DFT results

MnCo2CuInSi (space group #156)
functional: r2SCAN
volume per atom: 13.3 Å^3/atom

K5AgO2Cl2 (space group Cmmm)
functional: r2SCAN+rVV10
volume per atom: 24.6 Å^3/atom

indium aluminum phosphide (In4Al3P7) (space group #160)
functional: HSE06
volume per atom: 23.4 Å^3/atom

Ba2O2Te (space group #12)
functional: r2SCAN
volume per atom: 26.2 Å^3/atom

Cu2GeSb2S6 (space group #5)
functional: optB86b-vdW
volume per atom: 23.5 Å^3/atom

titanium gallium telluride (Ti5Ga2Te2) (space group #64)
functional: r2SCAN
volume per atom: 18.3 Å^3/atom

zirconium copper nitride (Zr2CuN) (space group #63)
functional: r2SCAN
volume per atom: 14.9 Å^3/atom

La-Pt-In compound La4Pt2In5 (space group #10)
functional: r2SCAN
volume per atom: 27.6 Å^3/atom